DFT results

r2SCAN+DMFT at 600 K with no U on the anions and a fixed double counting, paramagnetic, from the conductivity under 0.5 eV predicts that AlFe2NiTe2 (space group P6_3/mmc) (double counting: fixed, bands: r2scan, kelvin: 600, wavelength: 5000) has a plasma energy from the DMFT conductivity integrated up to 0.5 eV of 3.00 eV.